Calculated properties

At the r2SCAN level, MoF3 [R-3c] shows a unit cell volume (hexagonal axes, 24 atoms) of 340.6 Å³.
According to r2SCAN, TiWRhCu [P4mm] has a unit cell volume of 57.37 Å³ and a number of atoms in the cell of 4.
According to HSE06, La3Ru2Zn4 [C2/m] has a unit cell volume (Z = 2) of 402.0 Å³.
At the PBEsol level, GaAlO3 [R3] shows a unit cell volume (hexagonal axes, Z = 6) of 288.9 Å³.
According to r2SCAN, Y2Rh5Zn5 [Pmmm] has a unit cell volume of 197.6 Å³, a number of formula units Z of 1 and a volume per atom of 16.47 Å³.
According to r2SCAN+U, MnFe4F15 [C2/c] has a unit cell volume (Z = 4) of 1023 Å³ and a volume per atom of 12.79 Å³.
At the r2SCAN level, Mg4Rh4PbSi3 [I4mm] shows a unit cell volume (24 atoms) of 415.8 Å³.
At the PET-MAD-S 1.6 (machine-learned potential) level, K4Li2AlGaP4 [I222] shows a unit cell volume of 553.0 Å³ and a number of atoms in the cell of 24.